Simulation summary

* ZnCs4O3 (P2_1/c, monoclinic): r2SCAN+rVV10 unit cell volume (Z = 4) 817.3 Å³